crystal & symmetry & case & theory & remark & result \\
\hline
antiperovskite Mg₃AsN & - & free holes & HSE06 + spin-orbit coupling & - & highest power factor over relaxation time (with a coefficient of at least 100 microvolt per K, 300 K) 4.9 ×10¹⁰ W/(m K² s); highest power factor over relaxation time (with a coefficient of at least 100 microvolt per K, 600 K) 20 ×10¹⁰ W/(m K² s) \\
ZnGaAsS & R3m, No. 160 & free holes & HSE06 + spin-orbit coupling & - & highest power factor over relaxation time (with a coefficient of at least 100 microvolt per K, 300 K) 3.6 ×10¹⁰ W/(m K² s); highest power factor over relaxation time (with a coefficient of at least 100 microvolt per K, 600 K) 18 ×10¹⁰ W/(m K² s) \\
ZnCo2Se4 & Fd-3m & electrons & r2SCAN + spin-orbit coupling & The undoped crystal's own electrons and holes change the coefficient by 10 μV/K or more up to 10¹⁸ per cm³ at 300 K, up to 10¹⁹ at 600 K and up to 10²⁰ at 900 K, and the second set's often at heavier doping and lower temperature too. Those values hang on the gap, and on giving electrons and holes the same relaxation time. r2SCAN usually makes a gap too narrow. HSE06 gives these bands a gap of 0.91 eV & highest power factor over relaxation time (300 K) 25 ×10¹⁰ W/(m K² s); highest power factor over relaxation time (600 K) 67 ×10¹⁰ W/(m K² s); highest power factor over relaxation time (900 K) 96 ×10¹⁰ W/(m K² s) \\
Sb₂O(SO₄)(TeO₃) & P1̄, No. 2 & free holes & r2SCAN + spin-orbit coupling & - & highest power factor over relaxation time (300 K) 5.1 ×10¹⁰ W/(m K² s) \\
lithium chromate (Li₂CrO₄) & R3̄, No. 148 & free holes & HSE06 + spin-orbit coupling & The holes are so heavy that they may hop rather than move in bands, which the calculation assumes & highest power factor over relaxation time (300 K) 5.1 ×10¹⁰ W/(m K² s); highest power factor over relaxation time (600 K) 5.1 ×10¹⁰ W/(m K² s); highest power factor over relaxation time (900 K) 4.3 ×10¹⁰ W/(m K² s) \\
calcium magnesium selenide Ca₄MgSe₅ & R3̄m, No. 166 & free carriers (electrons) & HSE06 + spin-orbit coupling & - & highest power factor over relaxation time (300 K) 9.9 ×10¹⁰ W/(m K² s); highest power factor over relaxation time (600 K) 23 ×10¹⁰ W/(m K² s); highest power factor over relaxation time (900 K) 36 ×10¹⁰ W/(m K² s) \\
calcium bismuth oxide CaBi₂O₆ & P3̄1m, No. 162 & free carriers (electrons) & HSE06 + spin-orbit coupling & - & highest power factor over relaxation time (300 K) 2.5 ×10¹⁰ W/(m K² s); highest power factor over relaxation time (600 K) 6.9 ×10¹⁰ W/(m K² s); highest power factor over relaxation time (900 K) 12 ×10¹⁰ W/(m K² s) \\